Simulation summary

1. Pb4MgSSe4 in I4/m: BEEF-vdW unit cell volume (Z = 2) 570.8 Å³, volume per atom 28.54 Å³
2. rhombohedral elemental bismuth in R-3m: r2SCAN meta-GGA cell volume V (hexagonal axes) 220.1 Å³, number of atoms in the cell 6
3. AuCs2Cl in Cmcm: r²SCAN+rVV10 conventional cell volume 644.0 Å³, number of formula units Z 4
4. Sn5HfN8 in F-43m: DFT (PBEsol) unit cell volume 738.0 Å³, number of formula units Z 4
5. Sr3Zr2O9 in Cmc2_1: r²SCAN+rVV10 conventional cell volume 744.8 Å³, number of atoms in the cell 56
6. Sn2Cd2AsP3 in C2: r2SCAN meta-GGA conventional cell volume 419.1 Å³, number of formula units Z 2
7. silicon(IV) oxide in I4_1/amd: non-SCC DFTB (tight binding) volume of the unit cell 98.16 Å³, number of atoms in the cell 12
8. Ti2Si in P6_3/mmc: r²SCAN+rVV10 volume of the unit cell (6 atoms) 89.19 Å³
9. Ta4Fe2N in Fd-3m: r2SCAN meta-GGA unit cell volume 1571 Å³, number of formula units Z 16, volume per atom 14.03 Å³
10. tantalum disilicide in Cmcm: DFT-LDA cell volume 173.5 Å³, number of atoms in the cell 12
11. PdFe4Mn5 in P4/mmm: optPBE-vdW cell volume 119.9 Å³, number of formula units Z 1, volume per atom 11.99 Å³
12. germanium disulphide in P-3c1: vdW-DF-cx cell volume 869.0 Å³, number of formula units Z 14, volume per atom 20.69 Å³